With DFT-PBEsol, we obtain for Nd₃Cu₄Ge₄ (Immm, no. 71) (remark: 4f moments left out) a total magnetization per formula unit of 0.00 μB.

With DFT-PBE, we obtain for Cu₃FeS₄ (P3m1, no. 156) a net magnetic moment of 0.00 μB/formula unit.

Calculations on LaCoNiIr3 (P-6m2) with DFT-r2SCAN (remark: the magnetic order is undecided) yield a total magnetic moment per formula unit of 0.00 μB.

Calculations on TiPbCSn (P3m1, no. 156) with DFT-PBE (remark: another spin order may be lower) yield a magnetic moment per formula unit of 1.16 μB.